DFT results

CaSi2B2O8 [P-3], temperature: 300 by Boltzmann equation in the hybrid HSE06 → HSE06 lattice thermal conductivity κ_lat at 300 K, averaged over x, y and z 13.1 W/(m K), lattice thermal conductivity along the least conductive direction at 300 K (BTE, HSE06) 7.91 W/(m K), HSE06 Boltzmann-transport lattice thermal conductivity anisotropy (highest/lowest direction) at 300 K 1.99, average phonon linewidth-to-frequency ratio at 300 K from the Boltzmann transport equation with HSE06 0.92 %, off-diagonal fraction κOD/κL at 300 K from phonon Boltzmann transport at the HSE06 level 2.44 %